First-principles data

We ran r²SCAN+rVV10 with HSE06 band edges on monolayer PbI2 on As(0001) (remark: this method failed a lab check: a barrier's change between two contacts, against spectra) and found that its Schottky barrier height for holes is 2.397 eV.
When Mg5In2 [Ibam] is calculated with DFT-r2SCAN, the mean phonon frequency ⟨ω⟩ for Mg atoms is 177 cm^-1 and the mean phonon frequency ⟨ω⟩ for In atoms is 91 cm^-1.
When TiTa2B6 [P6/mmm] is calculated with DFT-r2SCAN, the G is 243 GPa, the E is 574 GPa, the Poisson's ratio ν is 0.18, the density ρ is 9.83 g/cc, the bulk modulus B is 299 GPa and the Ranganathan–Ostoja-Starzewski anisotropy index is 0.14.
When Se replacing Sb (SeSb) in Ti2Pd2AlSb [I-42d] is calculated with DFT-HSE06 (remark: further charges may be stable), the (+/0) thermodynamic transition level above the valence band edge is 0.85 eV and the donor ionization energy (+/0) is 0.02 eV.
We ran DFT-r2SCAN on HfZrTiNi3PdAs4 [Pm] and found that its Ni–As nearest-neighbor distance is 2.32 Å, its Pd–As nearest-neighbor distance is 2.49 Å, its Zr–As nearest-neighbor distance is 2.61 Å, its Ti–As nearest-neighbor distance is 2.65 Å and its Hf–As nearest-neighbor distance is 2.69 Å.
When Na3NbO8 [I-42m] is calculated with MACE-MPA-0 (machine-learned potential), the E_form is -1.48 eV/atom.
When C10H12N2NiO6S2 [P-1] is calculated with r²SCAN+rVV10, the stiffness matrix element C24 is -1.6 GPa, the stiffness matrix element C25 is -5.4 GPa, the stiffness matrix element C26 is -7.4 GPa, the stiffness matrix element C34 is 11.0 GPa, the stiffness matrix element C35 is -26.0 GPa and the stiffness matrix element C36 is -6.4 GPa.
When Cs3YTh2Te6 [C2/m] is calculated with r²SCAN+rVV10, the D(EF) is 0.53 per eV per atom.
When MgRhIr2 [Imm2] is calculated with DFT-r2SCAN, the Drude plasma frequency is 5.59 eV, the rms band velocity at the Fermi level is 6.03 ×10⁵ m/s, the product of resistivity and mean free path is 10.2 ×10⁻¹⁶ Ω m², the minimum unscreened plasma frequency is 3.69 eV, the maximum plasma frequency is 7.19 eV and the product of bulk resistivity and mean free path (ρ0λ) along the optimal axis is 6.54 ×10⁻¹⁶ Ω m².
When YbICl2 [C2/m] is calculated with r²SCAN+rVV10, the net magnetization is 0.00 μ_B/atom.
When the (10-11) surface of CdGa4Sb4Se [R3m] is calculated with r²SCAN+rVV10, the surface energy is 0.76 J/m2.
We ran r²SCAN+rVV10 on Sr2SnBi2 [P4/mbm] and found that its average net Bader charge per Sr atom is 1.37 e, its average net Bader charge per Sn atom is -0.54 e and its average net Bader charge per Bi atom is -1.10 e.
We ran DFT-r2SCAN on NaCa2HgF8 [Pmmm] and found that its electron effective mass along the b axis is 16 m0 and its electron effective mass along the c axis is 18 m0.
We ran r²SCAN+rVV10 on La4Cu3Sb8 [I-42m] and found that its mean imaginary part of the interband dielectric function from 800 to 2500 nm is 15.
When NbNi12Si3 [P4/mmm] is calculated with DFT-r2SCAN, the volume-normalised absorption cross-section of a small spherical particle in water over 400–700 nm is 13 μm²/μm³ and the volume-normalised absorption cross-section of a small spherical particle in water over 700–1350 nm is 2.6 μm²/μm³.
We ran r²SCAN+rVV10 on the (114) surface of Cu3AlTe4 [I-42m] and found that its surface energy is 0.55 J/m2.
We ran DFT-r2SCAN on V2RuGe [P21/m] and found that its Drude plasma frequency is 3.33 eV, its rms band velocity at the Fermi level is 2.90 ×10⁵ m/s, its product of resistivity and mean free path is 14.1 ×10⁻¹⁶ Ω m², its minimum unscreened plasma frequency is 2.05 eV, its maximum plasma frequency is 4.51 eV and its product of bulk resistivity and mean free path (ρ0λ) along the optimal axis is 8.02 ×10⁻¹⁶ Ω m².
We ran r²SCAN+U on ZnInMoO4 [Imma] and found that its G is 58.0 GPa, its E is 155 GPa, its Poisson's ratio ν is 0.34, its density ρ is 6.52 g/cc, its bulk modulus B is 160 GPa and its Ranganathan–Ostoja-Starzewski anisotropy index is 0.12.
We ran r²SCAN+U on Li2Fe2Mo3O12 [Pbcn] and found that its average Bader volume of Li is 3.3 Å³, its average Bader volume of Fe is 9.7 Å³, its average Bader volume of Mo is 11.4 Å³ and its average Bader volume of O is 18.0 Å³.
When strontium peroxide (SrO2) [C2/c] (under +1.5% shear between [010] and [001]) is calculated with DFT-HSE06 (remark: doubtful: the differences between the cells may be largely numerical noise or rounding), the hole conductivity effective mass (directional harmonic mean) is 1.608 m0.
When Ru2ZrIn [P4/mmm] is calculated with DFT-r2SCAN, the optical dielectric constant (real part, 633 nm) is 13 and the dielectric loss factor ε″ at 633 nm wavelength is 18.
When SrY2Se4 [Pnma] is calculated with r²SCAN + SOC, the r2SCAN+SOC band gap is 1.75 eV.
We ran DFT-r2SCAN on Nb3Ru [P4/mmm] and found that its optical dielectric constant (real part, 633 nm) is -11 and its dielectric loss factor ε″ at 633 nm wavelength is 45.
We ran DFT-r2SCAN on zinc metaborate (ZnB2O4) [C2/c] (evaluated at temperature T = 300 K) and found that its κph is 9.2 W/m·K, its isotope-pure lattice thermal conductivity (LTC) is 9.5 W/m·K, its lattice contribution to the thermal conductivity with 100 nm grains is 7.2 W/m·K, its thermal diffusivity α (lattice only) is 3.2 mm²/s, its ρc_v is 2.85 MJ/(m³ K) and its heat-capacity-weighted anharmonic linewidth (% of frequency) is 1.6.
When SrVF5 [C2/c] is calculated with DFT-HSE06, the high-frequency relative permittivity is 2.09, the index of refraction is 1.44, the Δn is 0.037, the electronic zero-frequency reflectivity R(0) is 0.033 and the electronic dipole polarizability is 7.15 Å³ per formula unit.
When a Si–H defect pair (Si_Ge–H_i) in rutile germanium dioxide [P42/mnm] is calculated with DFT-HSE06, the μ_spin(q = +1) is 0 μB.
When ScHfMn4 [F-43m] is calculated with DFT-r2SCAN, the imaginary part of the interband dielectric function at 0.5 eV is 35, the imaginary part of the interband dielectric function at 0.75 eV is 37, the imaginary part of the interband dielectric function at 1 eV is 44, the imaginary part of the interband dielectric function at 1.25 eV is 39, the imaginary part of the interband dielectric function at 1.5 eV is 32 and the imaginary part of the interband dielectric function at 2 eV is 21.
We ran DFT-r2SCAN on Ti2FePtSb2 [I-42d] (evaluated at temperature T = 300 K) and found that its phonon frequency at 50% of cumulative κ_lat (grain size 100 nm) is 71 cm^-1 and its phonon frequency at 90% of cumulative κ_lat (grain size 100 nm) is 176 cm^-1.
We ran r²SCAN with HSE06 band edges on interstitial B in alpha-B [R-3m] (remark: further charges may be stable) and found that its no. of unpaired electrons for defect charge +1 is 0.00.
When Ti4ON3 [Pm-3m] is calculated with DFT-r2SCAN, the principal component of the electric field gradient at the oxygen site is 0.00 ×10²¹ V/m² and the principal component of the electric field gradient at the nitrogen site is -0.04 ×10²¹ V/m².
When AgHgBr3 [Cmc21] is calculated with r²SCAN+D4, the E_form is -0.48 eV/atom.
When BaYCuTe2S [Cmcm] is calculated with r²SCAN + SOC (remark: The undoped crystal's own electrons and holes change the coefficient by 10 μV/K or more up to 10¹⁹ per cm³ at 900 K, and the second set's often at heavier doping and lower temperature too. Those values hang on the gap, and on giving electrons and holes the same relaxation time. r2SCAN usually makes a gap too narrow. HSE06 gives these bands a gap of 1.06 eV), the thermoelectric power of the undoped crystal at 600 K with density-of-states scattering is -290 μV/K and the thermoelectric power of the undoped crystal at 900 K with density-of-states scattering is -272 μV/K.